Calculated properties

r2SCAN predicts that tetragonal ZnAg$_{3}$Sr$_{2}$Ge$_{4}$ in P-4m2, tetragonal has a magnitude of the Zn quadrupole coupling constant of 3.94 MHz and a highest Zn NQR frequency of 1.18 MHz.
r2SCAN gives cubic CrCa$_{2}$H$_{6}$ in Fm-3m, cubic an interband imaginary permittivity ε″ at 0.5 eV of 1.1, an interband imaginary permittivity ε″ at 0.75 eV of 1.0, an interband imaginary permittivity ε″ at 1 eV of 0.35, an interband imaginary permittivity ε″ at 1.25 eV of 0.10, an interband imaginary permittivity ε″ at 1.5 eV of 0.03 and an interband imaginary permittivity ε″ at 2 eV of 0.54.
r2SCAN+rVV10 gives trigonal Li$_{2}$HfB$_{2}$O$_{6}$ in P-3, trigonal a main component V$_{zz}$ of the EFG tensor at Li of 0.31 ×10²¹ V/m², a lithium electric field gradient (EFG) asymmetry parameter of 0.00, a magnitude of the Li quadrupole coupling constant of 0.304 MHz, a highest Li NQR frequency of 0.152 MHz, a main component V$_{zz}$ of the EFG tensor at Hf of -7.68 ×10²¹ V/m² and a hafnium electric field gradient (EFG) asymmetry parameter of 0.00.
r2SCAN predicts that Ta4NiGe in I422 has a G of 124 GPa, a Young's modulus of elasticity of 314 GPa, a lateral contraction ratio ν of 0.27, a theoretical density of 14.7 g/cm^3, a bulk modulus of 226 GPa and a universal anisotropy index A^U of 0.06.